First-principles data

Boltzmann equation in the hybrid HSE06 run on VMgO3 in Cmcm, temperature: 300 finished: average phonon broadening relative to mode frequency at 300 K from the BTE with the HSE06 hybrid functional = 1.51 %, HSE06 BTE fraction of phonon thermal conductivity arising from intermode tunneling at 300 K = 2.22 %